First-principles data

Ba2BiGe2 (Pmn2_1, #31) | r²SCAN | average volume per atom 38 Å^3/atom
C10H16Br6In2P2 (Pm) | r2SCAN+rVV10 | calculated smallest direct band-gap energy E_g,dir 3.88 eV
BeCsN3U (P2_1/m, #11) | HSE | calculated smallest direct band-gap energy E_g,dir 2.78 eV | calculated band gap with SOC 2.47 eV | calculated lowest direct energy gap with spin–orbit effects 2.56 eV
Ca2O4Si (P2_1/c, #14), at 600 K | r²SCAN | lattice component of thermal conductivity (κ_l) 2.3 W/(m·K) | isotopically pure lattice thermal conductivity 2.3 W/(m·K) | polycrystalline lattice thermal conductivity (100 nm grain size) 2.0 W/(m·K) | phonon thermal diffusivity D_ph 0.82 mm²/s | ρc_v 2.77 MJ/(m³ K) | heat-capacity-weighted phonon–phonon linewidth in per cent of frequency 4.3
AlInP2(112) [zincblende (110)]/InGaAs2(112) [zincblende (110)] junction | HSE (remark: not checked against measurements) | valence band offset E_v(AlInP2) − E_v(InGaAs2) -0.78 eV | conduction band offset E_c(AlInP2) − E_c(InGaAs2) 0.81 eV
B4Ta3W (Pm, #6) | r²SCAN | elastic shear modulus 222 GPa | elastic modulus 539 GPa | Poisson coefficient 0.21 | mass density 14.5 g/cc | B 315 GPa | A^U 0.08
Mn2Fe (I4/mmm) | r²SCAN | avg. Bader charge (Mn) 0.11 e | avg. Bader charge (Fe) -0.21 e
corundum Al2O3, diffusion of oxygen-site nitrogen via oxygen vacancies, singly negative | CCSD(T) embedded in RPA+ (remark: At the highest saddle the closed shell isn't the lowest electronic state; this method missed its lab check) | E_m (3D) 5.35 eV
CeRbSeTe (R3m, #160) | r2SCAN+rVV10 | principal component of the electric field gradient at the rubidium site -3.31 ×10²¹ V/m² | EFG asymmetry (Rb) 0.00 | Rb quadrupolar coupling magnitude 10.7 MHz | frequency of the uppermost Rb NQR line 5.34 MHz | principal component of the electric field gradient at the tellurium site 1.65 ×10²¹ V/m² | EFG asymmetry (Te) 0.02
Ag3FO4S (P-43m, #215) | HSE | calculated smallest direct band-gap energy E_g,dir 3.73 eV
YbAl2 (Fd-3m) | r²SCAN | calculated band gap with SOC 0.00 eV; vs experiment: band gap = 0 eV (a metal, no gap)
AlCaMgPt2 (I-4m2, #119) | r²SCAN | avg. Bader charge (Ca) 1.46 e | avg. Bader charge (Mg) 1.58 e | avg. Bader charge (Pt) -2.38 e | avg. Bader charge (Al) 1.74 e